Simulation summary

Na2MoCl4 (space group P4/mmm)
functional: r²SCAN+rVV10
unit cell volume: 325.8 Å³
number of formula units Z: 2
volume per atom: 23.27 Å³

L12 HfRh₃
functional: MS2
unit cell volume: 59.00 Å³
number of formula units Z: 1

gamma-TiCu
functional: PET-OMat-S (machine-learned potential)
unit cell volume (Z = 2): 57.37 Å³
volume per atom: 14.34 Å³

monoclinic TiTe₃ (space group P2₁/m)
functional: rev-vdW-DF2
unit cell volume: 215.3 Å³
number of formula units Z: 2

VSbO5 (space group P4/nmm)
functional: BEEF-vdW
unit cell volume: 212.8 Å³
number of atoms in the cell: 14

A15 Zr₃Au (space group Pm-3n)
functional: DFT (PBEsol)
unit cell volume: 161.9 Å³
number of formula units Z: 2

hexagonal InBi (space group P6₃/mmc)
functional: PET-MAD-S 1.6 (machine-learned potential)
remark: doubtful: it relaxed to a cell whose proportions differ from the given one's by over 8%
unit cell volume: 125.2 Å³
number of atoms in the cell: 4

orthorhombic VRh₂Ir (space group Ama2)
functional: HSE06 hybrid DFT
unit cell volume: 212.7 Å³
number of formula units Z: 4

KSr2BiTi4O12 (space group P4mm)
functional: r2SCAN meta-GGA
unit cell volume (20 atoms): 246.0 Å³

tetragonal KNa₂SbS₄ (space group I-42m)
functional: r2SCAN meta-GGA
unit cell volume (Z = 2): 401.6 Å³
volume per atom: 25.10 Å³

hexagonal Ti₃AlC₂ (space group P6₃/mmc)
functional: r²SCAN+SOC
unit cell volume: 152.0 Å³
number of atoms in the cell: 12

MgZn2Se2Te (space group Cm)
functional: HSE06 hybrid DFT
unit cell volume (Z = 2): 313.6 Å³